Computed values

Crystal, Symmetry, Method, Formation energy E_f of the most favorable swap defect between two different elements [eV]
Pt2Te3, R-3m, r²SCAN+rVV10, 2.46